HSE06+D3 gives Al₃GaSb₄ (Pmn2₁) an enthalpy of formation of -0.17 eV atom⁻¹.
r2SCAN+rVV10 gives the (1 0 1̄) facet of C₆H₁₂N₂O₆P₂Zn₂ (P2₁/c) (H termination above a half layer of C, N and OH) a displacement of surface hydrogen atoms away from the middle of the slab of 0.17 angstrom.
DFT (r2SCAN) predicts that seifertite (SiO2) (Pbcn) has a net spin moment of 0.00 μB/atom.
DFT (r2SCAN) gives CdPbSrO₂Br₂ (Cm) a mean force-constant self-term for Sr of 95 N/m, a mean force-constant self-term for Pb of 123 N/m, a mean force-constant self-term for Cd of 151 N/m, a mean force-constant self-term for O of 142 N/m and a mean force-constant self-term for Br of 37 N/m.
r2SCAN with HSE06's shift gives LaZrHfOxNy glass (La:Zr:Hf = 40:32:28, O:N = 78:22) (remark: a learned potential made the glass) a calculated optical band gap E_g from the Tauc plot of 3.797 eV and a refractive index (633 nm) of 2.237.
HSE06 + SOC predicts that free carriers (electrons) in SnPtCa₂O₆ (P2₁/c) has a 600 K Seebeck coefficient when doped to 1e+18 carriers per cubic centimeter of -685 μV/K, a 600 K Seebeck coefficient when doped to 1e+19 carriers per cubic centimeter of -487 μV/K, a 600 K Seebeck coefficient when doped to 1e+20 carriers per cubic centimeter of -292 μV/K and a 600 K Seebeck coefficient when doped to 1e+21 carriers per cubic centimeter of -117 μV/K.
DFT (r2SCAN) predicts that Ta5W4Zn (P4/mmm) has a worst-axis ρ_0λ of 32.0 ×10⁻¹⁶ Ω m².
r2SCAN+rVV10 predicts that CuYFr₂Cl₆ (Fm3̄m) has a minimum Cu–Cl interatomic distance of 2.55 angstrom, a minimum Y–Cl interatomic distance of 2.64 angstrom and a minimum Fr–Cl interatomic distance of 3.67 angstrom.
BEEF-vdW gives RhNiAgTi3 (Amm2) a cell volume per atom of 15.4 Å3/atom.
r2SCAN+rVV10 predicts that LaIn3Te4 (R-3m) has a La 5d PDOS at E_F (states/eV/La atom) of 0.099, a La 4f PDOS at E_F (states/eV/La atom) of 0.013, an In 5s PDOS at E_F (states/eV/In atom) of 0.19, an In 5p PDOS at E_F (states/eV/In atom) of 0.11, a Te 5s PDOS at E_F (states/eV/Te atom) of 0.006 and a Te 5p PDOS at E_F (states/eV/Te atom) of 0.13.
HSE06+D3 predicts that CClSb (I4mm) has a ρ of 2.240 g/cc, an average nearest-neighbor distance ⟨d_NN⟩ of 1.704 angstrom, a unit cell dimension a of 5.759 angstrom, a unit-cell edge length c of 7.565 angstrom and an average distance from the Sb site to the atoms in its nearest-neighbour shell of 1.860 angstrom.
DFT (r2SCAN) predicts that WNaSbO₆ (Imma) has an effective mass of electrons of 2.20 m_e.
hybrid DFT (HSE06) gives a neutral vacant S site (2-fold site) in In₅As₃S₃ (Pm) (33-site supercell) a calculated largest gap near E_F of 0.711 eV and a calculated highest occupied to lowest unoccupied eigenvalue gap of 0.711 eV.
DFT (PBEsol) gives CoCu₂Ba₂O₂S₂ (I4/mmm) (at 9 GPa) a lowest ω_opt(Γ) (< 0 if imaginary) of 89.41 1/cm.
mBJ gives Ge2H7N3O2 (P-1) (remark: doubtful) a harmonic mean of the directional hole effective masses of 5.385 m_e.
r2SCAN+rVV10 predicts that Fr2Mg2Te3 (C2/m) has an electron density-of-states effective mass of 0.23 m_e, an effective density of states in the conduction band at 300 K of 2.7e+18 per cm³, a spacing of the two lowest CBs of 0.81 eV, a m_h of 1.4 m_e, a density of states effective mass of holes of 2.5 m_e and a valence band effective density of states N_v at 300 K of 1e+20 per cm³.